Computed values

r2SCAN+rVV10 gives orthorhombic Bi7Nd3 (Immm) a unit-cell volume (Z = 4) of 1276 Å³.

r2SCAN+rVV10 gives monoclinic Cl3LiNaTl (P21/m) a unit cell volume (Z = 2) of 302.0 Å³.

r²SCAN predicts that CaRuGe (Pnma) has a volume of the unit cell (Z = 4) of 225.2 Å³.

r²SCAN gives hexagonal CSi (P63/mmc) a volume of the unit cell (Z = 2) of 33.22 Å³ and a volume per atom of 8.305 Å³.

HSE06 predicts that tetragonal AlGaP2 (P-4m2) has a volume of the conventional unit cell of 81.80 Å³ and a number of formula units Z of 1.

N12 predicts that Al3B2N4Sb (R3m) has a unit cell volume (hexagonal axes, Z = 3) of 316.3 Å³.

r²SCAN predicts that trigonal C5Si4Zr (P3m1) has a conventional cell volume (10 atoms) of 114.6 Å³ and a volume per atom of 11.46 Å³.

SevenNet-l3i5 (machine-learned potential) gives chalcopyrite As2GeZn a volume of the conventional unit cell (Z = 4) of 377.1 Å³.

LDA predicts that cubic FLi (F-43m) has a volume of the unit cell (8 atoms) of 74.13 Å³.

r2SCAN+rVV10 predicts that Sr5Cu6ThO12 (C2/m) has a conventional cell volume of 628.3 Å³, a number of atoms in the cell of 48 and a volume per atom of 13.09 Å³.

PBEsol predicts that L21 Co2FeSi has a unit cell volume (Z = 4) of 170.7 Å³.

PBEsol predicts that tetragonal S2Sb2Te (I4/mmm) has a unit cell volume of 245.9 Å³ and a number of formula units Z of 2.

revTPSS gives trigonal Ga2Ir3Zn (P-3m1) a conventional cell volume (Z = 1) of 81.18 Å³ and a volume per atom of 13.53 Å³.

PBEsol predicts that orthorhombic Fe5SiZn2 (Cmmm) (remark: not the ground state) has a cell volume V of 181.8 Å³ and a number of formula units Z of 2.

r²SCAN gives orthorhombic AlLa2Si (Amm2) a unit cell volume (8 atoms) of 221.2 Å³.

HSE06 predicts that tetragonal BiGaO2S (P4mm) has a unit cell volume of 80.46 Å³ and a number of atoms in the cell of 5.

LDA gives rhombohedral BiInSe3 (R3m) a cell volume V (hexagonal axes) of 392.6 Å³ and a number of formula units Z of 3.

r²SCAN gives SrRhP (P63/mmc) a cell volume V of 128.8 Å³ and a number of atoms in the cell of 6.

r²SCAN predicts that cubic Au (Fm-3m) has a unit cell volume (4 atoms) of 71.23 Å³.

PET-OMAD-S (machine-learned potential) gives Ta3In (P4/mmm) a cell volume of 73.54 Å³ and a number of formula units Z of 1.

rVV10 gives tetragonal CS2 (P42/mnm) a cell volume V (Z = 2) of 153.0 Å³.

r²SCAN gives orthorhombic Li2O3Ti (Cmmm) a cell volume V (Z = 2) of 110.2 Å³.

r2SCAN+rVV10 gives AgAuS (Fddd) a cell volume V (48 atoms) of 982.6 Å³.

PBE gives bcc In a cell volume (2 atoms) of 55.52 Å³.